formula & symmetry & theory & result \\
\hline
tetragonal PbLaAlO4 & I4mm, No. 107 & PBE & volume of the conventional unit cell (Z = 2) 186.0 Å³; volume per atom 13.29 Å³ \\
AgIrS2 & P-3m1 & r²SCAN+D3(BJ)-ATM & volume of the conventional unit cell 69.26 Å³; number of formula units Z 1 \\
rutile-type ZrO2 & - & SevenNet-l3i5+D3(BJ) (machine-learned potential) & volume of the conventional unit cell 78.85 Å³; number of atoms in the cell 6 \\
tetragonal Y8Ge5As & I-4, No. 82 & r²SCAN & volume of the conventional unit cell (Z = 2) 686.8 Å³ \\
AgInS2 & R-3m & r²SCAN & volume of the conventional unit cell (hexagonal axes) 239.4 Å³; number of atoms in the cell 12 \\
tetragonal MgGe2 & P42/mnm, No. 136 & LDA & volume of the conventional unit cell 141.4 Å³; number of atoms in the cell 6 \\
orthorhombic Sc3Fe4Ge4 & Immm, No. 71 & r²SCAN & volume of the conventional unit cell 349.6 Å³; number of formula units Z 2; volume per atom 15.89 Å³ \\
orthorhombic Ag2SiO3 & Cmcm, No. 63 & SevenNet-l3i5 (machine-learned potential) & volume of the conventional unit cell (24 atoms) 371.2 Å³ \\
HfTa2CN2 & P3m1 & optB88-vdW & volume of the conventional unit cell (Z = 1) 66.84 Å³; volume per atom 11.14 Å³ \\
orthorhombic ZrGeO4 & Cmmm, No. 65 & rigid-ion Morse (force field) & volume of the conventional unit cell (12 atoms) 132.7 Å³ \\
trigonal RbRhVCl6 & P312, No. 149 & r²SCAN+U+rVV10 & volume of the conventional unit cell (9 atoms) 246.7 Å³; volume per atom 27.41 Å³ \\
GaS & Pnnm & r²SCAN & volume of the conventional unit cell (Z = 4) 182.7 Å³; volume per atom 22.84 Å³ \\
hexagonal ScMn6Sn6 & P6/mmm, No. 191 & PBE & volume of the conventional unit cell (Z = 1) 226.5 Å³; volume per atom 17.43 Å³ \\
tetragonal Li2In3 & I4/mmm, No. 139 & r²SCAN & volume of the conventional unit cell (40 atoms) 838.4 Å³; volume per atom 20.96 Å³ \\
trigonal Ba9Sr4Ca2 & P-3m1, No. 164 & r²SCAN & volume of the conventional unit cell 912.3 Å³; number of formula units Z 1; volume per atom 60.82 Å³ \\
CaGeO3 & I41/a & r²SCAN & volume of the conventional unit cell (Z = 32) 1938 Å³ \\
rhombohedral Nb2Ni3Co & R-3m, No. 166 & r²SCAN & volume of the conventional unit cell (hexagonal axes) 227.3 Å³; number of formula units Z 3 \\
tetragonal Ag2HgSiTe4 & I-42m, No. 121 & r²SCAN+rVV10 & volume of the conventional unit cell (16 atoms) 495.7 Å³ \\
rhombohedral Bi2Sb2Se3 & R-3m, No. 166 & optB86b-vdW & volume of the conventional unit cell (hexagonal axes) 620.8 Å³; number of formula units Z 3 \\
orthorhombic Cd3PSb & Pmm2, No. 25 & PBE & volume of the conventional unit cell (5 atoms) 140.2 Å³ \\
cubic TaCu & Pm-3m, No. 221 & vdW-DF3-opt1 & volume of the conventional unit cell (2 atoms) 29.30 Å³ \\
orthorhombic Ti3WRu4 & Pmmm, No. 47 & r²SCAN+SOC & volume of the conventional unit cell (8 atoms) 116.2 Å³ \\
anatase-type SnO2 & - & PBEsol & volume of the conventional unit cell 165.4 Å³; number of formula units Z 4 \\
melilite-type Sr2CoGe2O7 & - & r²SCAN+U & volume of the conventional unit cell 356.6 Å³; number of formula units Z 2; volume per atom 14.86 Å³ \\